Computed values

Formula & Symmetry & System & Theory & Longitudinal modulus used as AMSET input [GPa] \\
\hline
OsTe2 & Pnnm & temperature: 300, bands: hse06, carriers: electrons, doping: 19 & strained cells' stresses (r2SCAN) & 244 \\
hexagonal ZrBr$_{2}$ & P6$_{3}$/mmc & temperature: 600, bands: hse06, carriers: electrons, doping: 19 & strained cells' stresses (r2SCAN+D4) & 57 \\
GaSbS4 & P2/m & - & strained cells' stresses (r2SCAN+rVV10) & 70 \\
tetragonal Ba$_{2}$AgInO$_{4}$ & P4/mmm & - & strained cells' stresses (r2SCAN) & 125 \\
Sr2PBr & R-3m & - & strained cells' stresses (r2SCAN+rVV10) & 64 \\
Ag2GaAlTe4 & I-4 & temperature: 600, bands: hse06, carriers: electrons, doping: 19 & strained cells' stresses (r2SCAN) & 70 \\
BiInO3 & Pna21 & - & strained cells' stresses (r2SCAN) & 169 \\
cubic Ge$_{3}$P$_{4}$ & P$\bar{4}$3m & - & strained cells' stresses (r2SCAN) & 129 \\